First-principles data

At the r²SCAN with HSE06 band edges level, AlSb on a-Al$_{2}$O$_{3}$ (remark: a learned potential made the glass; doubtful) shows a hole barrier of 4.795 eV.